| formula | symmetry | functional | result |
|---|---|---|---|
| YNiPb | Pnma, #62 | r2SCAN | V_zz(Pb) 24.3 ×10²¹ V/m²; η_Q(Pb) 0.14 |
| Ca4PAt5 | C2/m, #12 | r2SCAN+rVV10 | V_zz(P) -0.51 ×10²¹ V/m²; η_Q(P) 0.42 |
| Fr2AgInF6 | Fm-3m, #225 | r2SCAN | V_zz(Fr) 0.00 ×10²¹ V/m²; V_zz(Ag) 0.00 ×10²¹ V/m²; V_zz(In) 0.00 ×10²¹ V/m²; V_zz(F) 9.46 ×10²¹ V/m²; η_Q(F) 0.00 |
| Y2MgRu5B2 | P4/mbm, #127 | r2SCAN | V_zz(B) 0.28 ×10²¹ V/m²; η_Q(B) 0.23; modulus of the boron nuclear quadrupole coupling e²Qq/h 0.272 MHz; maximum boron nuclear quadrupole resonance (NQR) frequency 0.137 MHz |
| Ba2MgIn2P4 | C2/m, #12 | r2SCAN+rVV10 | V_zz(Ba) -3.22 ×10²¹ V/m²; η_Q(Ba) 0.54; modulus of the barium nuclear quadrupole coupling e²Qq/h 18.4 MHz; maximum barium nuclear quadrupole resonance (NQR) frequency 9.62 MHz; V_zz(Mg) 3.12 ×10²¹ V/m²; η_Q(Mg) 0.07 |
| La2Mg | I4/mmm | r2SCAN | V_zz(La) 2.88 ×10²¹ V/m²; η_Q(La) 0.00; modulus of the lanthanum nuclear quadrupole coupling e²Qq/h 14.3 MHz; maximum lanthanum nuclear quadrupole resonance (NQR) frequency 3.07 MHz; V_zz(Mg) -0.24 ×10²¹ V/m²; η_Q(Mg) 0.00 |
| Tl2MnGeTe4 | I-42m | r2SCAN+rVV10 | V_zz(Tl) -4.98 ×10²¹ V/m²; η_Q(Tl) 0.19; V_zz(Mn) -1.42 ×10²¹ V/m²; η_Q(Mn) 0.00; modulus of the manganese nuclear quadrupole coupling e²Qq/h 11.4 MHz; maximum manganese nuclear quadrupole resonance (NQR) frequency 3.41 MHz |
| HoPS | Pnma | r2SCAN | V_zz(P) -11.3 ×10²¹ V/m²; η_Q(P) 0.57 |
| Ti3ICl7 | Cm, #8 | r2SCAN+U+rVV10 | V_zz(I) 6.73 ×10²¹ V/m²; η_Q(I) 0.33; modulus of the iodine nuclear quadrupole coupling e²Qq/h 112 MHz; maximum iodine nuclear quadrupole resonance (NQR) frequency 32.9 MHz |
| BaAu6Si | R-3m, #166 | r2SCAN | V_zz(Ba) -3.78 ×10²¹ V/m²; η_Q(Ba) 0.00; modulus of the barium nuclear quadrupole coupling e²Qq/h 21.6 MHz; maximum barium nuclear quadrupole resonance (NQR) frequency 10.8 MHz; V_zz(Si) 3.82 ×10²¹ V/m²; η_Q(Si) 0.00 |
| YbPd2Ge2 | I4/mmm, #139 | r2SCAN | V_zz(Pd) 1.46 ×10²¹ V/m²; η_Q(Pd) 0.00; modulus of the palladium nuclear quadrupole coupling e²Qq/h 23.2 MHz; maximum palladium nuclear quadrupole resonance (NQR) frequency 6.97 MHz; V_zz(Ge) 4.26 ×10²¹ V/m²; η_Q(Ge) 0.00 |
| Y3Ag3TiS8 | R-3m | r2SCAN | V_zz(Ag) -2.50 ×10²¹ V/m²; η_Q(Ag) 0.37; V_zz(Y) 3.38 ×10²¹ V/m²; η_Q(Y) 0.30; V_zz(Ti) -0.057 ×10²¹ V/m²; η_Q(Ti) 0.00 |
| MoPt2 | Cmcm, #63 | r2SCAN | V_zz(Mo) 4.53 ×10²¹ V/m²; η_Q(Mo) 0.77; modulus of the molybdenum nuclear quadrupole coupling e²Qq/h 2.41 MHz; maximum molybdenum nuclear quadrupole resonance (NQR) frequency 0.662 MHz |
| SrPbBi2TiNb2O12 | I4mm, #107 | r2SCAN | V_zz(Ti) -0.72 ×10²¹ V/m²; η_Q(Ti) 0.00; modulus of the titanium nuclear quadrupole coupling e²Qq/h 4.28 MHz; maximum titanium nuclear quadrupole resonance (NQR) frequency 0.918 MHz |
| AgHBr | Fmmm | r2SCAN+rVV10 | V_zz(Br) 10.6 ×10²¹ V/m²; η_Q(Br) 0.02; modulus of the bromine nuclear quadrupole coupling e²Qq/h 79.2 MHz; maximum bromine nuclear quadrupole resonance (NQR) frequency 39.6 MHz |
| LaVB4 | P6/mmm, #191 | r2SCAN | V_zz(La) -27.6 ×10²¹ V/m²; η_Q(La) 0.00; modulus of the lanthanum nuclear quadrupole coupling e²Qq/h 138 MHz; maximum lanthanum nuclear quadrupole resonance (NQR) frequency 29.5 MHz; V_zz(V) -0.71 ×10²¹ V/m²; η_Q(V) 0.00 |